First-principles data

SrMnAl3 in Pm-3m by r2SCAN meta-GGA => reflectance (450 nm) 43 %, reflectance (550 nm) 52 %, reflectance (633 nm) 43 %, reflectance (650 nm) 42 %
celsian (BaAl2Si2O8), calculated at 300 K by r2SCAN meta-GGA => frequency below which heat is carried in 100 nm grains (50%) 82 cm-1, frequency below which heat is carried in 100 nm grains (90%) 448 cm-1
Zr3AgO in Cmcm by r2SCAN meta-GGA => volume 17.6 Å³ per atom
MnFeRu2Ga2 in P-3m1, (11-20) surface by r2SCAN meta-GGA => surface energy 1.86 J/m²
HoAgPb in P6_3mc, (10-10) surface, terminated by a half layer of Ho, with AgPb beneath by r2SCAN meta-GGA => surface energy 1.25 J/m²
NiCu3 in Pmmn by r2SCAN meta-GGA => shear modulus 61.5 GPa, Young's modulus 166 GPa, Poisson ratio 0.35, density 9.28 g/cm³, hydrostatic bulk modulus 179 GPa, universal anisotropy index 0.45
Cr2GeC MAX phase in P63/mmc by DFT (PBE) => lattice constant a 2.947 Å, lattice constant c 12.004 Å [experiment: a = 2.961, c = 12.122 Å (Cr2AlC type)]
CuAlSeS in Cc by r2SCAN meta-GGA => static permittivity 8.4
LiNbIrIn in F-43m by DFT (PBEsol) (remark: doubtful) => static permittivity 39.6
Zn7(SO4)2(OH)10 in P-1 by r2SCAN meta-GGA => mean electron mass 0.45 electron masses
Cu2CdGeTeSe3 in Cm, (20-1) surface, CdSe2-terminated, with Ge beneath, from the bulk band edges by HSE06 hybrid DFT => surface electron affinity 4.78 eV
Ca3BiSb in Pmmn, electron transport by r2SCAN + SOC (remark: The undoped crystal's own electrons and holes change the coefficient by 10 μV/K or more up to 10¹⁸ per cm³ at 600 K and up to 10¹⁹ at 900 K, and the second set's often at heavier doping and lower temperature too. Those values hang on the gap, and on giving electrons and holes the same relaxation time. r2SCAN usually makes a gap too narrow) => Seebeck coefficient at 900 K (doping 1e+18 per cm³) -119 μV/K, Seebeck coefficient at 900 K (doping 1e+19 per cm³) -455 μV/K, Seebeck coefficient at 900 K (doping 1e+20 per cm³) -314 μV/K, Seebeck coefficient at 900 K (doping 1e+21 per cm³) -124 μV/K
BiO2 in C2/c by r2SCAN meta-GGA => strongest infrared line 325 cm-1, strongest infrared line's intensity 666 km/mol, total infrared intensity 2929 km/mol, highest polar longitudinal frequency 647 cm-1
Ba8Bi5S in I-4 by r2SCAN+rVV10 => volume 40.8 Å³ per atom
MgGeP in R-3m by r2SCAN meta-GGA => interband ε2 (3 eV) 6.1, interband ε2 (5 eV) 14
SrYAgTeSe2 in Cmcm by r2SCAN+rVV10 => band centre from the valence band top (filled shells, Te 5p) -2.41 eV, electrons per atom (filled shells, Se 4p) 4.9, band centre from the valence band top (filled shells, Se 4p) -2.54 eV